| Compound | Symmetry | Functional | Result |
|---|---|---|---|
| rhombohedral FeCa3LiO6 | R-3c | r2SCAN+U | unit cell volume (hexagonal axes) 744.5 Å³; number of formula units Z 6 |
| rhombohedral Al2PAs | R3m | LAK | unit cell volume (hexagonal axes) 265.3 Å³; number of formula units Z 3; volume per atom 22.11 Å³ |
| trigonal ZnMgO2 | P3m1 | SevenNet-0 (machine-learned potential) | unit cell volume (4 atoms) 49.24 Å³ |
| monoclinic VK3O3S | P21/m | GGA-PBE | unit cell volume 417.1 Å³; number of atoms in the cell 16 |
| rhombohedral Al6Cu2NbTi3 | R3m | PET-OMat-S (machine-learned potential) | unit cell volume (hexagonal axes) 551.8 Å³; number of formula units Z 3 |
| hexagonal CdRbP | P-6m2 | rSCAN | unit cell volume 90.46 Å³; number of formula units Z 1 |
| tetragonal Ga2AgInS4 | I4/m | PET-OMat-S (machine-learned potential) | unit cell volume (16 atoms) 367.7 Å³ |
| tetragonal ZrVCN | P4/mmm | PET-OMat-S (machine-learned potential) | unit cell volume (Z = 1) 44.09 Å³ |
| cubic AlFrO2 | Fd-3m | AM05 | unit cell volume 551.8 Å³; number of atoms in the cell 32 |
| monoclinic Cd2Ag3CuSi2Te8 | C2 | HSE | unit cell volume (Z = 2) 984.7 Å³; volume per atom 30.77 Å³ |
| nitratine (sodium nitrate) | R-3c | PET-OMat-S (machine-learned potential) | unit cell volume (hexagonal axes, Z = 6) 391.4 Å³ |
| hexagonal Ru2Mo | P63/mmc | r²SCAN | unit cell volume 177.2 Å³; number of atoms in the cell 12 |
| tetragonal Ge2SbO6 | P42/mnm | r2SCAN+rVV10 | unit cell volume (18 atoms) 191.0 Å³ |
| hexagonal GaZnHf4N2 | P-6m2 | TPSS | unit cell volume 123.2 Å³; number of formula units Z 1 |
| tetragonal IrLi4O5 | I4/m | r²SCAN | unit cell volume 172.4 Å³; number of atoms in the cell 20; volume per atom 8.620 Å³ |
| Hg2GaAlCl4 | Cm | GGA-PBEsol | unit cell volume (16 atoms) 445.7 Å³; volume per atom 27.86 Å³ |
| L10 IrTi | - | optB88-vdW | unit cell volume 30.15 Å³; number of atoms in the cell 2 |
| monoclinic (NH4)2Cu(PO3F)2·2H2O | C2/m | r2SCAN+U+rVV10 | unit cell volume 460.6 Å³; number of formula units Z 2 |
| tetragonal TiCrF6 | P4/mmm | r2SCAN+U | unit cell volume 117.0 Å³; number of atoms in the cell 8 |
| diamond-cubic Ge | Fd-3m | GGA-PBEsol | unit cell volume 182.4 Å³; number of atoms in the cell 8 |
| rhombohedral Al3Cu3Ag | R3m | MACE-MPA-0 (machine-learned potential) | unit cell volume (hexagonal axes) 304.9 Å³; number of atoms in the cell 21 |
| W2Ga3 | P4/m | PET-OMat-S (machine-learned potential) | unit cell volume 156.2 Å³; number of formula units Z 2 |
| orthorhombic HfScCuGe2Se6 | Pmn21 | r2SCAN+D4 | unit cell volume (22 atoms) 534.4 Å³ |
| cubic barium nickelate | Pm-3m | r²SCAN | unit cell volume (5 atoms) 59.97 Å³ |